HSE06 gives Sr4Bi2O (I4/mmm) a unit-cell volume (Z = 2) of 442.1 Å³.

r2SCAN predicts that tetragonal EuHBr (P4/nmm) has a unit-cell volume of 124.6 Å³, a number of atoms in the cell of 6 and a volume per atom of 20.76 Å³.

PBEsol predicts that Lu4PAsSb2 (P2/m) has a unit-cell volume of 191.5 Å³ and a number of formula units Z of 1.

LAK predicts that monoclinic AlSc$_3$In$_2$N$_6$ (Pm) has a unit-cell volume (Z = 1) of 139.1 Å³.

PW91 gives cubic AuLi$_3$O (Pm$\bar{3}$m) a unit-cell volume (Z = 1) of 62.45 Å³.

r2SCAN gives Sr(HF)2(HF2)F (Cmce) a unit-cell volume (Z = 8) of 783.4 Å³.

optB88-vdW predicts that ZrPo2Te3 (Cmcm) has a unit-cell volume (24 atoms) of 866.2 Å³ and a volume per atom of 36.09 Å³.

PBEsol predicts that B2 AuLu (Pm$\bar{3}$m) has a unit-cell volume of 42.02 Å³ and a number of formula units Z of 1.